With r2SCAN+U, we obtain for α-CuMoO4 (P-1) (remark: the magnetic order is undecided) a net magnetic moment of 1.00 μB per formula unit.
Calculations on CoCuAl₂ (Cmme) with r²SCAN yield a magnetic moment of 0.00 μB per formula unit.
Calculations on La2MgZrO6 (P21/c) with HSE yield a total magnetic moment of 0.00 μB/formula unit.
With r²SCAN, we obtain for ZrRh (Cmcm) a magnetic moment of 0.00 μB per formula unit.
With r²SCAN, we obtain for Ti₄GaSi₇ (I4̄m2) a magnetic moment per formula unit of 0.00 μB.
Calculations on RbAu3Se2 (P-3m1) with r2SCAN+rVV10 yield a magnetic moment of 0.00 μB/formula unit.
With r²SCAN, we obtain for Au₃TlSi (Pm3̄m) a magnetic moment of 0.00 μB/formula unit.
Calculations on CeAuIn (P6̄2m) with r²SCAN (remark: the magnetic order is undecided) yield a total moment μ_tot of 1.16 μB per formula unit.
With HSE, we obtain for GaV₃O₈ (Cm) a net magnetic moment of 0.00 μB per formula unit.
With HSE, we obtain for KEuHfNbO6 (F-43m) (remark: another spin order may be lower) a magnetic moment per formula unit of 7.0 μB.
Calculations on lanthanum titanium trioxide (P3m1) with GGA-PBEsol (remark: another spin order may be lower) yield a net magnetic moment of 1.00 μB/formula unit.
Calculations on YFeCd5 (P4/mmm) with MGGAC (remark: not the ground state) yield a total magnetic moment of 0.00 μB/formula unit.
Calculations on Pd₃ZnIn₂ (P3̄m1) with GGA-PBEsol yield a magnetic moment per formula unit of 0.00 μB.
With r2SCAN+rVV10, we obtain for EuIn₁₆Ga₁₈GeAs₃₆ (Pm) (remark: the magnetic order is undecided) a net moment of 6.86 μB/formula unit.
With r²SCAN, we obtain for NaMnGe (P4/nmm) a total spin moment of 3.91 μB per formula unit.
Calculations on La₃Pt₈Au (R3m) with r²SCAN yield a net moment per formula unit of 0.00 μB.
Calculations on Mo₂VSnS₈ (P6̄m2) with PBE+D3(BJ) (remark: another spin order may be lower) yield a net moment per formula unit of 0.76 μB.
With r2SCAN+rVV10, we obtain for Si₃O₄N₂H₂ (C2/c) a magnetic moment of 0.00 μB per formula unit.
With GGA-PBE, we obtain for beta-chromium orthophosphate (Cmcm) a total magnetic moment of 0.00 μB/formula unit.
Calculations on Li2MnO2 (P-3m1) with HSE yield a total spin moment of 0.00 μB per formula unit.
Calculations on RhCuF₈ (Imm2) with GGA-PBEsol (remark: another spin order may be lower) yield a total spin moment per formula unit of 2.00 μB.
With r2SCAN+rVV10, we obtain for Cs2NiVSe4 (C2/c) a total spin moment of 0.00 μB per formula unit.
Calculations on Sr₂TiRuO₆ (I4/m) with r2SCAN+U yield a net magnetic moment of 2.0 μB/formula unit.
Calculations on Sc3MgIn4 (P4/mmm) with r²SCAN yield a magnetic moment per formula unit of 0.00 μB.
Calculations on half-Heusler MnPtSb with r²SCAN yield a magnetic moment per formula unit of 4.16 μB.
With MS-PBEl, we obtain for L12 CrNi₃ a magnetic moment per formula unit of 2.19 μB.
Calculations on CrRh₄ (I4/m) with GGA-PBEsol yield a magnetic moment per formula unit of 1.30 μB.
With r2SCAN+U, we obtain for Ru-1212 (RuGd-1212) (P4/mbm) a net magnetic moment of 0.00 μB/formula unit.
With r2SCAN+U, we obtain for Ca8La8Fe8Sn7SbO48 (P1) (remark: the magnetic order is undecided) a magnetic moment per formula unit of 1.00 μB.
Calculations on MgB4 (Pnma) with r²SCAN yield a magnetic moment per formula unit of 0.00 μB.
With MS1, we obtain for TiAu₃ (Pm3̄m) (remark: another spin order may be lower) a total magnetic moment per formula unit of 1.96 μB.
With r²SCAN, we obtain for KTi5TaSi10As2 (Imm2) a magnetic moment of 0.00 μB per formula unit.